Calculated properties

SrSc2HfO6 [Imm2] by GGA-PBEsol -> unit cell volume (Z = 2) 250.0 Å³
Bi2P2Te3 [C2/m] by GGA-PBEsol -> unit cell volume (14 atoms) 377.1 Å³